Calculated properties

Formula & Symmetry & System & Functional & Remark & Result \\
\hline
Cmcm V$_{2}$B$_{3}$(010)/Fm$\bar{3}$m Ni(111) interface & - & - & r2SCAN+rVV10 & - & ideal work of separation (W$_{sep}$) 4.81 J/m2; minimum distance across the interface d$_{min}$ 2.32 Å; Φ(film) − Φ(substrate) -0.725 eV \\
Hf3Pd4Bi4 & I-42m & - & r²SCAN & - & energy spacing of the two uppermost valence bands 0.00 eV \\
Ba$_{2}$CdIrO$_{6}$ & Fm$\bar{3}$m & - & r²SCAN & - & DOS effective mass m$_{d}$* of the conduction band 3.5 m₀; effective DOS N$_{c}$ (T = 300 K) 1.6e+20 cm^-3; energy offset of the next same-spin conduction band 0.00 eV; hole effective mass 2.7 m₀; effective hole mass for density of states calculations 3.4 m₀; N$_{V}$ (300 K) 1.6e+20 cm^-3 \\
KSbO3-type Bi$_{3}$O$_{11}$Ru$_{3}$ & - & Ru 3d photoelectron line, reference: ruthenium, in space group 194 & r²SCAN & - & binding energy relative to the Fermi level 280.97 eV; core-level shift 0.97 eV; core-level shift in the initial-state approximation 1.26 eV; core-level shift due to final-state effects -0.28 eV \\
Au$_{4}$B & R$\bar{3}$m & -2.4% biaxial strain parallel to (0001) & r²SCAN & - & calculated band gap 0.00 eV \\
AlCoGeO$_{5}$ & P$\bar{1}$ & (001)-oriented surface, non-spin-polarized & r²SCAN & may be polar & surface energy 1.86 J/m2 \\
H interstitial at the NiGe(010)/Ge(001) interface & - & 1.55 x 10^14 cm^-2 & r²SCAN & another sort of site lies lower; the Fermi level reaches a band edge; an idealized interface; this method failed its lab check & electron barrier height 0.31 eV; φ$_{B}$,p 0.05 eV \\
As$_{2}$La & P2$_{1}$/c & - & r2SCAN+rVV10 and r2SCAN & - & average high-frequency dielectric constant ε$_{∞}$ 16.06 \\